When beryllium-doped GaAs with a dopant concentration of 10^17 cm⁻³, annealed at 550 °C after growth at 950 °C, an anion share of 0.4 and a hydrogen partial pressure of 10^−1 bar is calculated with VASP (PBEsol with hybrid band edges) (remark: in holes, at the solubility limit), the log10 of the doping limit per cm³ is 20.06. When GaAs co-doped with 10^19 cm⁻³ Mg and 10^17.5 cm⁻³ O and grown at 875 °C with an anion share of 0.5 is calculated with VASP (PBEsol) (remark: in holes, at the solubility limit), the log10 of the doping limit per cm³ is 16.07. When as-grown Ge:Ga (Ga concentration 10^19.63 cm⁻³, growth at 850 °C) is calculated with VASP (PBEsol with hybrid band edges) (remark: in holes, at the solubility limit), the log10 of the doping limit per cm³ is 20.63. When Zn-doped GaSb (10^20.36 cm⁻³) grown at 700 °C with an anion share of 0.8 is calculated with HSE (33% exact exchange) defect energies in mass action (remark: in holes, at the solubility limit), the log10 of the doping limit per cm³ is 20.53. When Be-doped GaSe (10^17.45 cm⁻³) grown at 750 °C with an anion share of 1 is calculated with our DFT code (r2SCAN) (remark: in holes, at the solubility limit), the log10 of the doping limit per cm³ is 16.92. When Nb-doped WSe2 (10^20.6 cm⁻³) grown at 1100 °C with an anion share of 0.5 is calculated with VASP (PBEsol with hybrid band edges) (remark: in holes, at the solubility limit), the log10 of the doping limit per cm³ is 20.86. We ran HSE (25% exact exchange in Si, 33% in Ge) defect energies with mass action on Si, doped with 10^19.8 cm⁻³ Ga, grown at 1200 °C (remark: in holes, at the solubility limit) and found that its log10 of the doping limit per cm³ is 20.06. We ran VASP (PBEsol with hybrid band edges) on sodium-doped SnS with a dopant concentration of 10^18.1 cm⁻³, annealed at 350 °C after growth at 350 °C, an anion share of 1 and a hydrogen partial pressure of 10^−4 bar (remark: hydrogen from H2 or its compound with the anion, whichever gives it the lower chemical potential; in holes, at the solubility limit) and found that its log10 of the doping limit per cm³ is 19.86. When WS2, doped with 10^20.7 cm⁻³ Nb, grown at 1100 °C with anion share 1 and 10^−4 bar of hydrogen, annealed at 600 °C is calculated with HSE06 defect energies with mass action (remark: hydrogen from H2 or its compound with the anion, whichever gives it the lower chemical potential; in holes, at the solubility limit), the log10 of the doping limit per cm³ is 20.50. When GaSb with a GaAs content of 20% and beryllium doping of 10^15.3 cm⁻³, for a growth temperature of 550 °C and an anion share of 0.42 is calculated with VASP (PBEsol with hybrid band edges) (remark: in holes, at the solubility limit), the log10 of the doping limit per cm³ is 19.54. We ran our DFT code (r2SCAN) on SnS with 10% SnSe, doped with 10^18.55 cm⁻³ Na, grown at 400 °C with anion share 1 and 10^−1.5 bar of hydrogen, annealed at 400 °C (remark: hydrogen from H2 or its compound with the anion, whichever gives it the lower chemical potential; in holes, at the solubility limit) and found that its log10 of the doping limit per cm³ is 20.30. When SnSe with a SnS content of 10% and sodium doping of 10^19.6 cm⁻³, for a growth temperature of 650 °C and an anion share of 1 is calculated with our DFT code (r2SCAN) (remark: in holes, at the solubility limit), the log10 of the doping limit per cm³ is 20.62. We ran our DFT code (r2SCAN) on GaP with 32% GaAs, doped with 10^19.3 cm⁻³ Be, grown at 1000 °C with anion share 0.5 and 10^−1 bar of hydrogen, annealed at 550 °C (remark: in holes, at the solubility limit) and found that its log10 of the doping limit per cm³ is 20.48. We ran VASP (PBEsol) on CuGaS2:Zn ([Zn] = 10^20 cm⁻³, growth temperature 900 °C, anion share 1, Cu share 1) (remark: in holes, at the solubility limit) and found that its log10 of the doping limit per cm³ is 20.97. When ZnTe, doped with 10^17.4 cm⁻³ Li, grown at 420 °C with anion share 0.2 is calculated with VASP (PBEsol with hybrid band edges) (remark: in holes, at the solubility limit), the log10 of the doping limit per cm³ is 14.55. We ran our DFT code (r2SCAN) on CuGaSe2:Be ([Be] = 10^16 cm⁻³, growth temperature 950 °C, anion share 0.62, Cu share 1) (remark: in holes, at the solubility limit) and found that its log10 of the doping limit per cm³ is 21.05.